Task: estimate the r2SCAN+rVV10 result for Pm-3m RuAl(100) on Pnma Mg2SiO4(100).
Answer: minimum atom–atom distance between film and substrate 2.17 Å and interfacial dipole shift 1.84 eV

Q: What does r2SCAN+rVV10 give for Ba<sub>2</sub>Nb<sub>5</sub>O<sub>9</sub> (001) on a NaBr (100) substrate?
A: The minimum atom–atom distance between film and substrate is 2.72 Å and the interfacial dipole shift is -1.01 eV.